First-principles data

Q: What does DFT (LDA) give for trigonal Se2Si [No. 164]?
A: The unit-cell volume (Z = 1) is 61.48 Å³.

Task: estimate the DFT (LDA) result for trigonal S2Zr [No. 164].
Answer: cell volume V 62.93 Å³, number of formula units Z 1 and volume per atom 20.98 Å³

Q: What does DFT-HSE06 give for Cu2ZnSnS4 [I-42m]?
A: The cell volume (16 atoms) is 323.1 Å³ and the volume per atom is 20.19 Å³.

Q: What does DFT-HSE06 give for VCrPt4 [Pmmm] (remark: doubtful: the cells may be in different spin or electronic states, so their differences needn't come from the stated change)?
A: The conventional cell volume (Z = 1) is 88.79 Å³.

Q: What does DFT-PBEsol give for monoclinic Cd2PbTe3 [No. 9] (remark: doubtful)?
A: The conventional cell volume (24 atoms) is 883.2 Å³.

Q: What does r2SCAN+rVV10 give for RbCl2 [I4/mmm]?
A: The cell volume (12 atoms) is 397.9 Å³.

Task: estimate the DFT-r2SCAN result for Ru2Pd [P-3m1].
Answer: cell volume 83.82 Å³ and number of formula units Z 2

Task: estimate the DFT-r2SCAN result for tetragonal Pd5SeTl [No. 123].
Answer: unit cell volume 118.2 Å³, number of formula units Z 1 and volume per atom 16.89 Å³

Task: estimate the DFT-PBEsol result for trigonal CInMoNb [No. 164].
Answer: volume of the conventional unit cell (Z = 2) 119.2 Å³

Q: What does DFT-r2SCAN give for orthorhombic AgF5Zn2 [No. 63]?
A: The unit cell volume is 411.8 Å³ and the number of formula units Z is 4.

Q: What does GFN1-xTB (tight binding) give for trigonal In5N6Sc [No. 157]?
A: The unit cell volume is 175.2 Å³ and the number of atoms in the cell is 12.

Task: estimate the DFT-r2SCAN result for PuFeAl [P-62m].
Answer: volume of the unit cell (Z = 3) 165.2 Å³

Task: estimate the DFT-r2SCAN result for CsBaI3 [Pnma].
Answer: cell volume (Z = 4) 1016 Å³

Q: What does DFT-PBEsol give for CsTlF3 [Fm-3m]?
A: The cell volume (40 atoms) is 847.6 Å³.

Q: What does DFT-PBEsol give for cubic BiCrO3 [No. 221] (remark: not the ground state)?
A: The volume of the conventional unit cell is 56.47 Å³ and the number of atoms in the cell is 5.

Task: estimate the PET-OMat-S (machine-learned potential) result for monoclinic OsSSb [No. 14].
Answer: conventional cell volume 227.7 Å³, number of atoms in the cell 12 and volume per atom 18.98 Å³

Task: estimate the SevenNet-l3i5 (machine-learned potential) result for tetragonal Au5MgP [No. 123].
Answer: unit cell volume 127.8 Å³ and number of formula units Z 1

Task: estimate the GFN1-xTB (tight binding) result for orthorhombic Al4GaIn2P7 [No. 44].
Answer: volume of the unit cell (Z = 2) 638.9 Å³

Task: estimate the r2SCAN+rVV10 result for rhombohedral NaSbTe2 [No. 166].
Answer: unit cell volume (hexagonal axes) 372.0 Å³, number of atoms in the cell 12 and volume per atom 31.00 Å³

Task: estimate the DFT-PBE result for hexagonal Cl3Gd.
Answer: unit cell volume (Z = 2) 200.9 Å³ and volume per atom 25.12 Å³

Q: What does DFT-r2SCAN give for monoclinic Ag2BeO4Si [No. 7]?
A: The cell volume is 179.0 Å³ and the number of atoms in the cell is 16.

Q: What does r2SCAN+rVV10 give for L12 CoNi3 [No. 221] (remark: doubtful: the cells may be in different spin or electronic states, so their differences needn't come from the stated change)?
A: The unit-cell volume (Z = 1) is 41.99 Å³.

Task: estimate the r2SCAN+D3(BJ) result for monoclinic ordered Zr0.5Ti0.5MoS4 [No. 8].
Answer: cell volume V 456.0 Å³ and number of atoms in the cell 24

Q: What does DFT-PBEsol give for tetragonal TeTi2 [No. 139]?
A: The unit cell volume (Z = 2) is 106.2 Å³ and the volume per atom is 17.69 Å³.

Task: estimate the DFT-r2SCAN result for cubic IrMgO6Sr2 [No. 225].
Answer: unit cell volume (Z = 4) 491.2 Å³

Q: What does WC give for LaInSeS [Pm]?
A: The volume of the unit cell is 98.27 Å³ and the number of atoms in the cell is 4.

Q: What does PET-OMAD-S (machine-learned potential) give for orthorhombic Al4NP2Sb [No. 25]?
A: The volume of the unit cell is 151.6 Å³, the number of formula units Z is 1 and the volume per atom is 18.96 Å³.

Task: estimate the DFT-PBEsol result for orthorhombic Cu2GeMn2Sb [No. 25].
Answer: volume of the conventional unit cell (Z = 1) 87.98 Å³ and volume per atom 14.66 Å³

Q: What does DFT (LDA) give for rock-salt GeSe [Fm-3m]?
A: The unit cell volume (Z = 4) is 167.2 Å³.

Task: estimate the DFT-PBEsol result for tetragonal CaCs2H4 [No. 139].
Answer: cell volume (14 atoms) 312.5 Å³ and volume per atom 22.32 Å³

Q: What does r2SCAN+rVV10 give for triclinic C6H6LaNO8S [No. 2]?
A: The unit cell volume is 486.7 Å³ and the number of atoms in the cell is 46.

Q: What does r2SCAN+rVV10 give for tetragonal Al5NiY [No. 123]?
A: The cell volume (7 atoms) is 119.5 Å³.